DFT results

formula & symmetry & method & result & experiment \\
\hline
Zr & P63/mmc & r2SCAN meta-GGA & energy above hull 66 meV/atom; cohesive energy 5.62 eV/atom; states at Fermi level 1.35 per eV per atom; unenhanced Sommerfeld coefficient 3.18 mJ/(mol K²); density 6.46 g/cm³ & Zr (hex, P63/mmc): Sommerfeld coefficient = 2.8 mJ/(mol K²); Zr (hexagonal, P63/mmc): cohesive energy = 6.25 eV per atom; Zr (α, hcp, P63/mmc): density = 6.5 g/cm³ (298 K) \\
PtSnO4 & No. 109 & r²SCAN, harmonic & ratio of the lowest phonon gap's upper edge to its lower (1 if there is no gap) by r2SCAN 1.65; zero-point energy by r2SCAN 74.2 meV per atom; vibrational entropy at 298 K by r2SCAN 107.4 J/(mol K) & - \\
Ba3BiRu2O9 & P-3m1 & r2SCAN meta-GGA & energy above hull 16 meV/atom; cohesive energy 5.13 eV/atom; states at Fermi level 0.20 per eV per atom; unenhanced Sommerfeld coefficient 7.0 mJ/(mol K²); density 7.42 g/cm³; formation energy with spin-orbit coupling -1.997 eV/atom & - \\
CaScSn & No. 62 & r2SCAN meta-GGA & energy above hull 51 meV/atom; cohesive energy 3.79 eV/atom; states at Fermi level 0.55 per eV per atom; unenhanced Sommerfeld coefficient 3.87 mJ/(mol K²); density 3.99 g/cm³; formation energy with spin-orbit coupling -0.669 eV/atom & - \\